First-principles data

1. BiPt₂BaSb (space group P2₁/m): r²SCAN+rVV10 field gradient Vzz (Ba) -4.65 ×10²¹ V/m², field gradient's asymmetry (Ba) 0.73, quadrupole coupling size (Ba) 26.5 MHz, highest NQR line (Ba) 14.4 MHz, field gradient Vzz (Bi) 12.7 ×10²¹ V/m², field gradient's asymmetry (Bi) 0.10